Calculated properties

formula  space group  system  method  RPBE molecular adsorption energy of N2 [eV]
CaLaCo2Al4  #11  (001) face  RPBE  -0.70